DFT results

| Compound | Space group | Functional | Result |
|---|---|---|---|
| BaPtAs | P-6m2 | DFT (r2SCAN) | logarithmic mean energy of the phonons that couple in r2SCAN 8.5 meV; London penetration depth without defects in r2SCAN 61 nm; coherence length without defects in r2SCAN 97 nm; spread of the superconducting gap over the Fermi surface in r2SCAN 39 %; product of λ and the phonons' mean square energy in r2SCAN 92 meV² |
| HfTaB4 | P6/mmm, hexagonal | DFT (r2SCAN) | shear modulus 235 GPa; Young's modulus 553 GPa |